Within r2SCAN+rVV10, BeCd3S4 (Pmn21, #31) (temperature: 300) is found to have a c-axis κ_lat at 300 K from first-principles Boltzmann transport (r²SCAN) of 5.52 W/mK.
HgGa2PbCl4 (C2/m) was studied in r2SCAN+SOC (remark: doubtful: it includes the strain energy of another functional's geometry), where its E_f equals -0.81 eV atom⁻¹.